Calculations on ZnLaC (C2/m, #12) with r²SCAN yield a magnetic moment of 0.1 μB/atom.
Calculations on LaCrMnC2 (I-4m2) with r²SCAN yield a d ln M/d ln V of 1.90 and a bulk modulus of 131 GPa.
With PBEsol, we obtain for Co4Mn2SiGe (P4/mmm, #123) (periodic 1/1 multilayer) a Voigt–Reuss–Hill shear modulus of 109.9 GPa, a VRH-averaged elastic modulus E of 285.3 GPa, a Poisson's ratio (Voigt–Reuss–Hill average) of 0.298, a longitudinal sound velocity v_l (polycrystalline) of 6.741 km s⁻¹, a S-wave velocity of the polycrystalline material of 3.615 km s⁻¹ and a Θ_D (elastic) of 540.2 K.
With optB88-vdW, we obtain for LuH2Br (R-3m, #166) a lowest q = 0 optical phonon frequency ν_opt (minus sign if imaginary) of 72.56 cm-1.
Calculations on Heusler AlHfNi2 (Fm-3m, #225) with LDA yield a rigidity modulus of 48 GPa and an E of 132 GPa.
Calculations on the 193Ir Mössbauer spectrum of Ba2CoIr (R3m) with r²SCAN+rVV10 yield an Ir Mössbauer isomer shift with respect to iridium metal of 2.32 mm/s.
With HSE06 + spin-orbit coupling, we obtain for ordered Mg0.6Hg0.4Se (I-4m2, #119) a σ_aa/τ at zero doping and T = 900 K of 0.0014 ×10¹⁸ per Ω m s and an intrinsic σ/τ along c at 900 K of 0.00079 ×10¹⁸ per Ω m s.
With r²SCAN, we obtain for the (100) facet of Sn4Ag3Se8 (C2/m, #12) a workfunction of 4.9 eV.
Calculations on AlGa2PAs2 (Imm2, #44) with RS-DDH yield a theoretical direct band gap of 1.850 eV.
Calculations on Zn9Ti2La (R-3m, #166) with r²SCAN yield an elastic stiffness constant C11 of 174 GPa, an elastic stiffness constant C12 of 57.4 GPa, an elastic stiffness constant C13 of 57.8 GPa, an elastic stiffness constant C33 of 180 GPa, an elastic stiffness constant C44 of 66.3 GPa and an elastic stiffness constant C14 of 2.2 GPa.
Calculations on Cs7Au5H2 (Immm) with r²SCAN yield a lightness (L*) of 33, a CIELAB a* of 5, a CIELAB yellow-blue coordinate b* of -13 and a CIELAB chroma of 14.
Calculations on AlGa2Ni2 (P-3m1, #164) with rSCAN yield an electronic DOS in a window of about ±0.2 eV centered on the Fermi energy of 0.244 states/eV per atom.
Calculations on WCaSr2O6 (Pmmn, #59) with r²SCAN shifted to the HSE06 gap yield a refractive index in the long-wavelength limit of 1.99, an electronic contribution to the dielectric constant of 3.97, a n at 589 nm of 2.04, a long-wavelength birefringence of 0.012, a double refraction for 589 nm light of 0.014 and an Abbe number of 27.
With HSE06 with spin-orbit coupling where it matters, over all directions, we obtain for germanium ditelluride (I-42d, #122) a CBM effective mass of 0.44 m0.
With r²SCAN, we obtain for Ba6MgAg2 (Immm) a smallest silver–silver separation d_min of 2.89 Å, a nearest-neighbour bond length d(Ba–Ag) of 3.42 Å and a nearest-neighbour bond length d(Ba–Mg) of 3.73 Å.
With r²SCAN + spin-orbit coupling, we obtain for Mg14CuYO16 (P4/mmm, #123) a r2SCAN+SOC band gap of 0.81 eV.
Calculations on the 151Eu Mössbauer parameters of CuEuK2Cl6 (I4/mmm, #139) with r²SCAN+rVV10 yield a Eu isomer shift δ (vs. EuF3) of -5.5 mm/s.
Calculations on ZnMgC (P3m1, #156) (periodic 3/3 multilayer) with SevenNet-l3i5 (machine-learned potential) yield a V/N of 12 Å3/atom.
With HSE06 + spin-orbit coupling, we obtain for the interface of Mg0.625Zn0.375S with zinc sulfide (substrate: ZnS(001)) a ΔE_c (ZnS relative to Mg0.625Zn0.375S) of -0.0827 eV, a ΔE_v (Mg0.625Zn0.375S relative to ZnS) of -0.521 eV, a theoretical bandgap of Mg0.625Zn0.375S of 3.99 eV and a theoretical bandgap of ZnS of 3.39 eV.
Calculations on NbRb2Se2S (C2/m, #12) with r²SCAN+rVV10 shifted to the HSE06 gap yield a refractive index in the long-wavelength limit of 2.14, an electronic contribution to the dielectric constant of 4.59, a n at 589 nm of 2.35, a long-wavelength birefringence of 0.240, a double refraction for 589 nm light of 0.350 and a direct optical absorption onset E_onset at 1 μm⁻¹ of 2.07 eV.
With r²SCAN+rVV10, we obtain for BaPb2Br6 (P-31m) a V/N of 39 Å3/atom.
With Boltzmann equation in r²SCAN+rVV10, with Al's mass set to 69.7, we obtain for chalcopyrite copper aluminium ditelluride (temperature: 300, mass of: Al, mass: 69.7) a share of κ_lat due to interband phonon tunnelling at room temperature (r2SCAN, Boltzmann equation, mass substitution on one element) of 1.02 %, a four-phonon scattering fraction for heat-carrying modes at room temperature from the Boltzmann transport equation with r2SCAN and an altered atomic mass for one element of 16.9 %, a κ-weighted median phonon MFP at room temperature with mass substitution on one element (Boltzmann transport, r2SCAN meta-GGA) of 292.4 nm, a BTE-calculated LTC along the a axis at room temperature using r2SCAN with one element assigned a different mass of 12.21 W/m-K, a b-axis lattice thermal conductivity at room temperature (BTE, r2SCAN) with the atomic mass of one element changed of 12.21 W/m-K and a r²SCAN Boltzmann transport lattice thermal conductivity κ_lat along c at room temperature with an artificial mass for one element of 12.61 W/m-K.
With PBEsol, we obtain for AlIn2N3 (P-3m1, #164) (biaxial ε_∥ = +2.4%, (0001) plane) a lowest q = 0 optical phonon frequency ν_opt (minus sign if imaginary) of 108.3 cm-1, a mean phonon thermal conductivity κ_ph at a temperature of 300 K of 3.886 W/m-K, a κ_L (⊥ c, 300 K) of 3.541 W/m-K, a phonon thermal conductivity along the c-axis at room temperature of 4.576 W/m-K and a direction-averaged lattice contribution to the thermal conductivity at room temperature with every element isotopically pure of 3.887 W/m-K.
With r²SCAN, we obtain for Ba2Ir2As2N (P-1) a nearest-neighbour bond length d(Ir–N) of 1.87 Å, a nearest-neighbour bond length d(Ir–As) of 2.44 Å and a nearest-neighbour bond length d(Ba–N) of 2.89 Å.
With r²SCAN+U, we obtain for RuNiLaSrO6 (Pc, #7) (at T = 300 K) a lattice thermal conductivity along the a axis within a single 100 nm grain of 2.7 W/m-K, a κ_L along b in a single 100 nm grain of 2.4 W/m-K and a lattice contribution to the thermal conductivity along c within one grain of size 100 nm of 2.6 W/m-K.
With r²SCAN, we obtain for GaZn3Zr3 (Imm2, #44) a DOS at the Fermi level of 0.66 per eV per atom.
Calculations on R-3m KNdTe2(10-14) on P4/nmm LaOBr(001) with r²SCAN+rVV10 yield a work of separation per unit area of 0.238 J m⁻², a minimum interfacial distance of 3.45 Å and an interface dipole Δ of 0.225 eV.
With r²SCAN+rVV10, we obtain for AlInMgSe4 (I-4, #82) a conduction-band density-of-states effective mass of 0.24 m0, a N_c at room temperature of 3e+18 per cm³, a gap to the next-higher conduction band of 1.08 eV, a valence-band hole effective mass of 2.4 m0, a hole DOS effective mass of 6.9 m0 and an effective density of states in the valence band at room temperature of 4.6e+20 per cm³.
Calculations on the 99Ru Mössbauer spectrum of La4RuZn (F-43m) with r²SCAN yield a Ru Mössbauer isomer shift with respect to ruthenium metal of 0.20 mm/s, an electric quadrupole interaction parameter eQV_zz for ruthenium of 0.46 mm/s, a ruthenium electric field gradient (V_zz) of 5.96 ×10²¹ V/m² and an asymmetry parameter η of the Ru EFG tensor of 0.00.
With r²SCAN, we obtain for YAgSe2O8 (R-3, #148) an energy above the convex hull of 50 meV/atom, a cohesive energy of the solid of 4.23 eV per atom and a density of 4.78 g cm⁻³.
Calculations on LuBS3 (C2/m) (on the lattice of LaBS3) with HSE06 yield a theoretical energy gap of 2.9 eV.
With r²SCAN+rVV10, we obtain for Pt3Cs2Se4 (Fmmm, #69) an elastic stiffness constant C44 of 13.0 GPa, an elastic stiffness constant C55 of 3.8 GPa and an elastic stiffness constant C66 of 13.0 GPa.